Simulation summary

r2SCAN+rVV10 gives rhombohedral K3TaSeS3 [R3c, #161] a max. k_t² of 10.4 %, an e33,max of 0.41 C/m2, a maximum effective transverse piezoelectric coefficient e31,f of 0.45 C/m2, a (e31,f²/ε)_max of 2.9 GPa, a hydrostatic piezoelectric coefficient dh of 1.4 pC/N and a highest piezoelectric coupling k² for thickness-shear vibration of 17.8 %.

DFT (r2SCAN) predicts that HBO2 [C2] has a max. k_t² of 14.1 %, a piezoelectric charge coefficient d33 along the direction of its maximum of 12.2 pC/N, an e33,max of 1.21 C/m2, a maximum effective transverse piezoelectric coefficient e31,f of 1.92 C/m2, a largest g33 over all crystal orientations of 156.3 mV m/N and a (e31,f²/ε)_max of 48.1 GPa.